Simulation summary

We ran PET-MAD-S 1.6 (machine-learned potential) on AlZnTa2 (Amm2, no. 38) and found that its volume is 16 Å³ per atom. We ran DFT (r2SCAN) on Sc3Te (Cmcm) and found that its mean Bader basin volume (Sc) is 19.3 Å³ and its mean Bader basin volume (Te) is 37.1 Å³. When F on O's site next to interstitial O in hexagonal La2O3 (P-3m1) is calculated with hybrid DFT (HSE06) (remark: F_O–O_i(-1) has rearranged away from the named sites; the host may rearrange around F_O–O_i(-3)), the transition level above valence band (-1/-3) is 5.07 eV and the transition level below conduction band (-1/-3) is 0.23 eV. We ran r2SCAN+U+rVV10 on V3SI3Br4 (Cm, no. 8) and found that its magnetisation is 0.22 T. When the Si_{i} defect in Ca3SiO (Pnma, no. 62) (under the most favorable growth conditions for the defect) is calculated with r2SCAN with HSE06 band edges, the formation energy with Fermi level in mid gap is 2.02 eV. When Rb3AgSe2O8 (P-3m1, no. 164) is calculated with DFT (r2SCAN), the energy of formation is -1.3 eV per atom. We ran DFT (r2SCAN) on Mg8AgAu2 (Immm) and found that its interband ε2 (0.5 eV) is 92, its interband ε2 (0.75 eV) is 51, its interband ε2 (1 eV) is 31, its interband ε2 (1.25 eV) is 21, its interband ε2 (1.5 eV) is 18 and its interband ε2 (2 eV) is 22. We ran PET-MAD-S 1.6 (machine-learned potential) on PtV5 (C2/m, no. 12) (lattice parameters set to Ta5Pt values) and found that its lowest optical phonon at the zone centre (negative if imaginary) is -25.91 cm⁻¹. When CuLaO2 (P63/mmc, no. 194) is calculated with DFT (r2SCAN), the shear modulus is 26.6 GPa, the Young's modulus is 73.8 GPa, the Poisson ratio is 0.39, the density is 5.38 g/cm³, the hydrostatic bulk modulus is 107 GPa and the universal anisotropy index is 3.5. When CuLaO2 (delafossite, rhombohedral, R-3m) is measured, the bulk modulus is 154 GPa (powder, high-pressure XRD). When Ru2LaNaO8 (P1, no. 1) is calculated with DFT (r2SCAN), the electron mass (at 18° from b) is 16 m_e, the electron mass (at 9° from the normal to the ab plane) is 32 m_e and the electron mass (at 16° from a) is 37 m_e. We ran DFT (r2SCAN) on Lu4Ba3O9 (R32, no. 155) and found that its percent change of axes for 1 percent of volume (a) is 0.33 and its percent change of axes for 1 percent of volume (c) is 0.33. We ran DFT (r2SCAN) on the (001) facet of YBa2Na2B3N6 (Fmmm, no. 69) (remark: may be polar) and found that its surface energy is 1.3 J/m².